DFT results

CaNd<sub>4</sub>Sb<sub>4</sub>Te [I4/mmm, No. 139] was studied in DFT-r2SCAN (remark: 4f moments left out), where its magnetic moment per formula unit equals 0.00 μB.
BiF<sub>3</sub>In<sub>2</sub>O<sub>3</sub> [Pnma, No. 62] was studied in r²SCAN+rVV10, where its magnetic moment per formula unit equals 0.00 μB.
Nb<sub>3</sub>Se<sub>4</sub>Te<sub>2</sub> [P3m1, No. 156] was studied in r²SCAN+rVV10, where its magnetic moment per formula unit equals 0.00 μB.
Ag<sub>5</sub>Cl<sub>12</sub>Hg [P-1, No. 2] was studied in r²SCAN+rVV10, where its magnetic moment per formula unit equals 0.00 μB.
Within DFT-r2SCAN, CaMgO2 [Pnma] is found to have a magnetic moment per formula unit of 0.00 μB.
Within DFT-r2SCAN, Au<sub>12</sub>Ga<sub>7</sub>La<sub>2</sub> [P-3, No. 147] is found to have a magnetic moment per formula unit of 0.00 μB.
HfNi<sub>2</sub>Si<sub>2</sub> [I4/mmm, No. 139] was studied in DFT-r2SCAN, where its magnetic moment per formula unit equals 0.00 μB.
Bi<sub>5</sub>Ge<sub>2</sub> [P2<sub>1</sub>/m, No. 11] was studied in r²SCAN+rVV10, where its magnetic moment per formula unit equals 0.00 μB.
CrErO<sub>4</sub> [I4<sub>1</sub>/a, No. 88] was studied in DFT-HSE06 (remark: other calculations of this phase find no net moment), where its magnetic moment per formula unit equals 4.00 μB.
AgAl<sub>2</sub>Co [P4/mmm, No. 123] was studied in WC (remark: other calculations of this phase find no net moment), where its magnetic moment per formula unit equals 0.53 μB.
Within DFT-r2SCAN, Ni<sub>3</sub>Pt [C2/m, No. 12] is found to have a magnetic moment per formula unit of 2.49 μB.
Within DFT-r2SCAN, Na2CaS2 [Pbcn] is found to have a magnetic moment per formula unit of 0.00 μB.
Within DFT-PBE, BiSbTi<sub>6</sub> [P-4m2, No. 115] is found to have a magnetic moment per formula unit of 0.00 μB.
Al<sub>5</sub>Sc<sub>4</sub>Ti [P4/mmm, No. 123] was studied in DFT-r2SCAN, where its magnetic moment per formula unit equals 0.00 μB.
Mg2C3 [C2/m] was studied in DFT-r2SCAN, where its magnetic moment per formula unit equals 0.00 μB.
Within HSEsol, Ba<sub>3</sub>Bi<sub>2</sub>O<sub>12</sub>Si<sub>3</sub> [P-3, No. 147] is found to have a magnetic moment per formula unit of 0.00 μB.